Formula & Space group & Functional & Energy above hull (E$_{hull}$) [meV per atom] & Atomization energy per atom [eV per atom] & Density [g/cm³] & Formation energy with SOC [eV per atom] \\
\hline
AgAuV$_2$S$_4$ & P$\bar{3}$m1 & DFT (r2SCAN) & 4 & 4.26 & 6.41 & -0.821 \\